Computed values

| Compound | Space group | measured | Functional | ε<sub>elec</sub> from r2SCAN |
|---|---|---|---|---|
| rutile TiO<sub>2</sub> | P4<sub>2</sub>/mnm | electronic permittivity = 7.33 (rutile, low temperature) | DFT-r2SCAN | 6.94 |
| As2Se5 | Fdd2 | - | DFT-r2SCAN | 5.55 |
| CuZn<sub>2</sub>GaS<sub>4</sub> | I-4 | - | DFT-r2SCAN | 6.26 |
| Cu3AlGeS5 | P1 | - | DFT-r2SCAN | 8.79 |